r²SCAN predicts that Mg5Pd6Cu (Immm) has a resistivity times mean free path along worst axis of 18.8 ×10⁻¹⁶ Ω m².
r²SCAN predicts that Y₃Co₂Zn₄ (C2/m, no. 12) has a resistivity times mean free path along worst axis of 42.2 ×10⁻¹⁶ Ω m².
r²SCAN gives TiMo₅ (C2/m, no. 12) a resistivity times mean free path along worst axis of 9.75 ×10⁻¹⁶ Ω m².
r²SCAN predicts that YPdCuGe₂ (I4̄m2, no. 119) has a resistivity times mean free path along worst axis of 16.8 ×10⁻¹⁶ Ω m².
r²SCAN gives AgIn₅ (P4/mmm, no. 123) a resistivity times mean free path along worst axis of 8.73 ×10⁻¹⁶ Ω m².
r²SCAN gives Ca2PtB10 (Pbam) a resistivity times mean free path along worst axis of 275 ×10⁻¹⁶ Ω m².
r²SCAN gives Y3Pt12Ga (P4/mmm) a resistivity times mean free path along worst axis of 29.0 ×10⁻¹⁶ Ω m².
r²SCAN predicts that Li₂AuCd₂ (C2/m, no. 12) has a resistivity times mean free path along worst axis of 14.5 ×10⁻¹⁶ Ω m².
r²SCAN gives La₂PdAg₂ (Amm2, no. 38) a resistivity times mean free path along worst axis of 25.4 ×10⁻¹⁶ Ω m².
r2SCAN+rVV10 predicts that Ba₂AuBi₃ (Pmm2, no. 25) has a resistivity times mean free path along worst axis of 55.9 ×10⁻¹⁶ Ω m².
r²SCAN gives LaRh₆Ge₃Sb (P6̄m2, no. 187) a resistivity times mean free path along worst axis of 24.2 ×10⁻¹⁶ Ω m².
r²SCAN gives Rh₂Au₃Zn₄ (P3̄m1, no. 164) a resistivity times mean free path along worst axis of 23.4 ×10⁻¹⁶ Ω m².
r²SCAN gives Y₃AgCd₃Ga₂ (P6̄2m, no. 189) a resistivity times mean free path along worst axis of 52.8 ×10⁻¹⁶ Ω m².
r²SCAN predicts that Cr₄ZnC₂P (P6̄m2, no. 187) has a resistivity times mean free path along worst axis of 194 ×10⁻¹⁶ Ω m².
r²SCAN gives Ca₂Pd₄Ga₃ (Cmce, no. 64) a resistivity times mean free path along worst axis of 22.9 ×10⁻¹⁶ Ω m².
r²SCAN predicts that La₂Pd₂Ag₃ (C2/m, no. 12) has a resistivity times mean free path along worst axis of 33.1 ×10⁻¹⁶ Ω m².
r²SCAN gives Ca₃Ni₂Ga₃ (Cmcm, no. 63) a resistivity times mean free path along worst axis of 77.7 ×10⁻¹⁶ Ω m².
r²SCAN gives PdPt6Ge (Fmmm) a resistivity times mean free path along worst axis of 11.9 ×10⁻¹⁶ Ω m².
r²SCAN predicts that MnPt₈Cu₂ (C2/m, no. 12) has a resistivity times mean free path along worst axis of 23.5 ×10⁻¹⁶ Ω m².
r²SCAN gives Fe₃Ni₇Pd₂ (C2/m, no. 12) a resistivity times mean free path along worst axis of 15.3 ×10⁻¹⁶ Ω m² and a spin polarisation of current of 67 %.
r²SCAN predicts that NbVGaC (P-6m2) has a resistivity times mean free path along worst axis of 50.0 ×10⁻¹⁶ Ω m².
r²SCAN gives Ca₂AgN (R3m, no. 160) a resistivity times mean free path along worst axis of 242 ×10⁻¹⁶ Ω m².
r²SCAN gives Y₄GaBi (C2/c, no. 15) a resistivity times mean free path along worst axis of 55.4 ×10⁻¹⁶ Ω m² and a spin polarisation of current of -1 %.
r²SCAN predicts that FeNi₅Sb (P4/mmm, no. 123) has a resistivity times mean free path along worst axis of 41.0 ×10⁻¹⁶ Ω m².
r²SCAN predicts that SrFe₄Ge₆ (I4̄2m, no. 121) has a resistivity times mean free path along worst axis of 67.2 ×10⁻¹⁶ Ω m².
r²SCAN predicts that Ba₃Rh₄Si₁₆ (I4/mmm, no. 139) has a resistivity times mean free path along worst axis of 33.7 ×10⁻¹⁶ Ω m².
r2SCAN+rVV10 gives YAuBi2 (P4/nmm) a resistivity times mean free path along worst axis of 29.0 ×10⁻¹⁶ Ω m².
r2SCAN+rVV10 gives Y₄PdTeSe₂ (P2/m, no. 10) a resistivity times mean free path along worst axis of 33.5 ×10⁻¹⁶ Ω m².
r²SCAN predicts that AgZn₆Ga₁₂ (R3̄, no. 148) has a resistivity times mean free path along worst axis of 15.6 ×10⁻¹⁶ Ω m².
r²SCAN predicts that WCo2Ir (Ama2) has a resistivity times mean free path along worst axis of 29.9 ×10⁻¹⁶ Ω m².
r²SCAN gives Sc₄Mo₂Ga₃C₃ (C2/c, no. 15) a resistivity times mean free path along worst axis of 58.6 ×10⁻¹⁶ Ω m².
r²SCAN gives Mg₃Ir₅Si₂ (P4/mbm, no. 127) a resistivity times mean free path along worst axis of 35.7 ×10⁻¹⁶ Ω m².